Calculated properties

Compound  Space group  Method  Result
lanthanum palladium nickel phosphide (LaPdNiP2)  No. 119  r²SCAN-L  volume of the conventional unit cell (10 atoms) 166.8 Å³; volume per atom 16.68 Å³
lithium neodymium carbide (Li5Nd4C)  No. 107  r²SCAN+rVV10  unit cell volume (20 atoms) 509.6 Å³; volume per atom 25.48 Å³
C4H10Al3FNO13P3  No. 2  r²SCAN+rVV10  cell volume (Z = 2) 746.2 Å³
lithium nickel zinc silicide (Li6NiZn2Si3)  No. 44  r2SCAN  unit cell volume (Z = 2) 313.2 Å³
samarium aluminate perovskite  -  LAK  cell volume V (Z = 4) 213.0 Å³
KLi3SiO4  No. 88  r2SCAN  volume of the unit cell 1567 Å³; number of formula units Z 16
calcium zinc oxide (Ca2ZnO3)  No. 63  r2SCAN  unit cell volume (24 atoms) 349.0 Å³
TiSi3O8  No. 5  PBEsol  unit cell volume 415.5 Å³; number of formula units Z 2
Zn3HgW2O8  P1  r2SCAN  cell volume 195.5 Å³; number of formula units Z 1
barium zirconate  No. 140  PBEsol  unit cell volume 291.8 Å³; number of atoms in the cell 20; volume per atom 14.59 Å³
In3Al3Sb2As4  No. 156  PBEsol  unit-cell volume (12 atoms) 330.5 Å³
dhcp Al  P63/mmc  MS2  unit cell volume (4 atoms) 65.29 Å³
SnGeS3Se  Ima2  PBEsol  unit cell volume (24 atoms) 528.9 Å³
scandium indium oxide (ScInO3)  No. 194  PBEsol  volume of the conventional unit cell 127.8 Å³; number of formula units Z 2; volume per atom 12.78 Å³
TiRh2Al intermetallic  No. 225  LAK  unit-cell volume (Z = 4) 232.3 Å³
Mn4FeSn3  P-31m  r2SCAN  unit cell volume (16 atoms) 278.2 Å³
tin silicide (Sn3Si2)  No. 141  GFN1-xTB (tight binding)  cell volume V 566.6 Å³; number of formula units Z 4
cubic Laves phase TiCo2  -  HSE06  cell volume V (Z = 8) 280.3 Å³
K2TeBr4I2  No. 139  PBEsol  cell volume (Z = 2) 651.4 Å³
tin niobium platinum selenide (SnNbPt2Se8)  No. 10  r²SCAN+rVV10  conventional cell volume (12 atoms) 281.9 Å³
scandium silver telluride (Sc6AgTe2)  No. 189  r²SCAN+rVV10  unit-cell volume 201.5 Å³; number of formula units Z 1
lithium hafnium oxide (Li8HfO6)  No. 148  PET-OMAD-S (machine-learned potential)  cell volume (hexagonal axes) 393.1 Å³; number of atoms in the cell 45; volume per atom 8.735 Å³
barium strontium zinc oxide (BaSrZnO3)  No. 63  r2SCAN  unit-cell volume 427.2 Å³; number of formula units Z 4
indium  No. 139  vdW-DF3-opt1  volume of the conventional unit cell 52.41 Å³; number of atoms in the cell 2